Computed values

Within r²SCAN, the AlMnRu₂ (111) surface (Fm3̄m) (outermost layer Mn, subsurface Ru and, on the other side, outermost layer Ru, subsurface Al) is found to have a surface energy averaged over both terminations of 3.03 J/m2 and an isotropic part of the mean tensile surface stress of 1.0 N/m.
Within r²SCAN, the Rh₃Er₂Si (0001) surface (R3̄m) (outermost layer Si, subsurface Er and, on the other side, outermost layer Er, subsurface 3 Rh) is found to have a surface energy averaged over both terminations of 2.00 J/m2 and an isotropic part of the mean tensile surface stress of 3.7 N/m.
Within r²SCAN, the Ir₂RhNb (100) surface (P4/mmm) (outermost layer NbIr, subsurface RhIr and, on the other side, outermost layer RhIr, subsurface NbIr) is found to have a surface energy averaged over both terminations of 3.20 J/m2 and an isotropic part of the mean tensile surface stress of 2.9 N/m.
the Al₁₆Pd₇Sc₆ (111) surface (Fm3̄m) (outermost layer 3 Sc, subsurface 3 Al and, on the other side, outermost layer 3 Al, subsurface Pd₄Al₂) was studied in r²SCAN, where its surface energy averaged over both terminations equals 1.45 J/m2 and its isotropic part of the mean tensile surface stress equals 1.9 N/m.
Within r²SCAN, the GaZn₂CoSr (001) surface (P4/mmm) (outermost layer CoZn₂, subsurface SrGa and, on the other side, outermost layer SrGa, subsurface CoZn₂) is found to have a surface energy averaged over both terminations of 1.16 J/m2 and an isotropic part of the mean tensile surface stress of 2.0 N/m.
the Au₂CaGe₂ (101) surface (I4/mmm) (outermost layer Ca, subsurface Au and, on the other side, outermost layer Au, subsurface Ge) was studied in r²SCAN, where its surface energy averaged over both terminations equals 0.77 J/m2 and its isotropic part of the mean tensile surface stress equals 1.0 N/m.
The (001) surface of Sr2Si5N8 (Pmn21) (ending in Si over Sr) was studied in r²SCAN, where its surface energy averaged over both terminations equals 2.30 J/m2 and its isotropic part of the mean tensile surface stress equals 0.1 N/m.
Within r²SCAN, the (100) surface of Ca2ZnSbN (P4/mmm) (ending in CaZnN over CaSb and, on the other side, ending in CaSb over CaZnN) is found to have a surface energy averaged over both terminations of 0.81 J/m2 and an isotropic part of the mean tensile surface stress of 1.3 N/m.
the In₄Ir₂Y₅ (010) surface (Pbam) (outermost layer In, subsurface Y and, on the other side, outermost layer Y, subsurface In) was studied in r²SCAN, where its surface energy averaged over both terminations equals 1.16 J/m2 and its isotropic part of the mean tensile surface stress equals 0.8 N/m.
the Bi₅MgLa₃ (101̄1) surface (P6₃/mcm) (outermost layer Bi, subsurface La and, on the other side, outermost layer LaBi, subsurface Bi) was studied in r²SCAN+rVV10, where its surface energy averaged over both terminations equals 0.82 J/m2 and its isotropic part of the mean tensile surface stress equals 0.3 N/m.
Within r²SCAN, the Sn₄CuPtLa₂ (100) surface (Amm2) (outermost layer LaCuSn₂, subsurface LaPtSn₂ and, on the other side, outermost layer LaPtSn₂, subsurface LaCuSn₂) is found to have a surface energy averaged over both terminations of 0.77 J/m2 and an isotropic part of the mean tensile surface stress of 1.7 N/m.
Within r²SCAN, the (210) surface of cubic perovskite CsCdF3 (Pm-3m) (ending in F (out of CdF2) over Cs (out of CsF) and CdF2 and, on the other side, ending in F (out of CsF) over CdF (out of CdF2) and CsF) is found to have a surface energy averaged over both terminations of 0.55 J/m2, an energy of filled surface states above the top of the valence band of 0.46 eV and an isotropic part of the mean tensile surface stress of 0.4 N/m.
Within r²SCAN, the D023 zirconium trialuminide (101) surface (outermost layer Al, subsurface Al, Al and Zr and, on the other side, outermost layer Al, subsurface Al and Zr) is found to have a surface energy averaged over both terminations of 1.85 J/m2 and an isotropic part of the mean tensile surface stress of 1.6 N/m.
Within r²SCAN, the SRO (201̄) surface (Cm) (outermost layer Sr, subsurface O and, on the other side, outermost layer SrO, subsurface 2 O) is found to have a surface energy averaged over both terminations of 0.82 J/m2 and an isotropic part of the mean tensile surface stress of 0.2 N/m.
the AuCu₃Ba₂Sb₄ (100) surface (P4̄m2) (outermost layer BaCu₂Sb₂, subsurface BaCuAuSb₂ and, on the other side, outermost layer BaCuAuSb₂, subsurface BaCu₂Sb₂) was studied in r²SCAN, where its surface energy averaged over both terminations equals 0.59 J/m2 and its isotropic part of the mean tensile surface stress equals 1.6 N/m.
Within r²SCAN, the (0001) surface of SrAg2Al3 (P6/mmm) (ending in SrAg2 over 3 Al and, on the other side, ending in 3 Al over SrAg2) is found to have a surface energy averaged over both terminations of 1.24 J/m2 and an isotropic part of the mean tensile surface stress of 1.4 N/m.
the apatite-type strontium chlorophosphate (101̄0) surface (outermost layer half a plane of Sr, subsurface 2 O and, on the other side, outermost layer half a plane of Sr, subsurface O) was studied in r²SCAN, where its surface energy averaged over both terminations equals 0.96 J/m2, its energy of filled surface states above the top of the valence band equals 0.81 eV, its unoccupied surface-state position below the conduction band edge equals 1.59 eV and its isotropic part of the mean tensile surface stress equals -0.1 N/m.
Within r²SCAN, the SnNi₄La (110) surface (Cmmm) (outermost layer LaNi, subsurface Ni and, on the other side, outermost layer Ni, subsurface NiSn) is found to have a surface energy averaged over both terminations of 1.49 J/m2 and an isotropic part of the mean tensile surface stress of 1.8 N/m.
Within r²SCAN, the InAuLa (112̄1) surface (P6̄2m) (outermost layer half a plane of AuIn, subsurface La and, on the other side, outermost layer half a plane of AuIn, subsurface 2 Au) is found to have a surface energy averaged over both terminations of 1.00 J/m2 and an isotropic part of the mean tensile surface stress of 0.9 N/m.
the CuRh₂Y₂Si₃ (011) surface (Amm2) (outermost layer half a plane of Y, subsurface Rh, Si and Cu and, on the other side, outermost layer half a plane of Y, subsurface Y, Rh, Si and Si) was studied in r²SCAN, where its surface energy averaged over both terminations equals 1.94 J/m2 and its isotropic part of the mean tensile surface stress equals 0.6 N/m.
Within r²SCAN, the Zn₅Sr (100) surface (Pnma) (outermost layer Zn, subsurface Zn and, on the other side, outermost layer Sr, subsurface 2 Zn) is found to have a surface energy averaged over both terminations of 0.89 J/m2 and an isotropic part of the mean tensile surface stress of 0.8 N/m.
Within r²SCAN, the cubic Mo₄GaSe₈ (111) surface (outermost layer Mo, subsurface 3 Se and, on the other side, outermost layer Ga, subsurface Se) is found to have a surface energy averaged over both terminations of 0.67 J/m2 and an isotropic part of the mean tensile surface stress of 0.3 N/m.
the RhLaSi₂ (010) surface (Cmcm) (outermost layer half a plane of La, subsurface Rh and, on the other side, outermost layer half a plane of La, subsurface Si) was studied in r²SCAN, where its surface energy averaged over both terminations equals 1.66 J/m2 and its isotropic part of the mean tensile surface stress equals 2.3 N/m.
the Mo₃Bi₁₀O₂₄ (100) surface (C2) (outermost layer O, subsurface Bi and O and, on the other side, outermost layer BiO, subsurface O) was studied in r²SCAN, where its surface energy averaged over both terminations equals 0.46 J/m2, its unoccupied surface-state position below the conduction band edge equals 0.23 eV and its isotropic part of the mean tensile surface stress equals -0.4 N/m.
Within r²SCAN, the Ga₄Ce₃Cl (101) surface (I4/mcm) (outermost layer Ga, subsurface CeGa and, on the other side, outermost layer Cl, subsurface Ga) is found to have a surface energy averaged over both terminations of 1.08 J/m2 and an isotropic part of the mean tensile surface stress of 0.9 N/m.
Within r²SCAN, the InAuY (112̄1) surface (P6̄2m) (outermost layer AuIn, subsurface Y and, on the other side, outermost layer 2 Au, subsurface 2 Y) is found to have a surface energy averaged over both terminations of 1.10 J/m2 and an isotropic part of the mean tensile surface stress of 1.3 N/m.
Within r²SCAN+U, the 6H-A NiBa₃Sb₂O₉ (101̄1) surface (outermost layer half a plane of Ni, subsurface Ba₂O₅ and, on the other side, outermost layer BaO, subsurface half a plane of Ni and BaO) is found to have a surface energy averaged over both terminations of 0.98 J/m2, an energy of filled surface states above the top of the valence band of 0.76 eV, an unoccupied surface-state position below the conduction band edge of 1.12 eV and an isotropic part of the mean tensile surface stress of 0.2 N/m.
Within r²SCAN, the (101) surface of chalcopyrite CuInS2 (I-42d) (ending in Cu over S and, on the other side, ending in S over In) is found to have a surface energy averaged over both terminations of 0.53 J/m2 and an isotropic part of the mean tensile surface stress of -0.1 N/m.
Within r²SCAN, the (0001) surface of ZrIr3B4 (P63/m) (ending in ZrIr3B3 over B and, on the other side, ending in B over ZrIr3B3) is found to have a surface energy averaged over both terminations of 2.33 J/m2 and an isotropic part of the mean tensile surface stress of 3.7 N/m.
Within r²SCAN, the (100) surface of L12 Ni3Pt (Pm-3m) (ending in 2 Ni over NiPt and, on the other side, ending in NiPt over 2 Ni) is found to have a surface energy averaged over both terminations of 2.39 J/m2 and an isotropic part of the mean tensile surface stress of 2.2 N/m.
Within r²SCAN, the (01-12) surface of Ni3Tl2S2 (R-3m) (ending in NiTl2 over S and, on the other side, ending in S over 2 Ni) is found to have a surface energy averaged over both terminations of 0.74 J/m2 and an isotropic part of the mean tensile surface stress of 0.8 N/m.
the TaTiO₄ (310) surface (I4₁md) (outermost layer 2 O, subsurface TiTa and, on the other side, outermost layer 2 O, subsurface 2 O, TiTa and 2 O) was studied in r²SCAN+U, where its surface energy averaged over both terminations equals 1.29 J/m2, its energy of filled surface states above the top of the valence band equals 0.80 eV and its isotropic part of the mean tensile surface stress equals 1.2 N/m.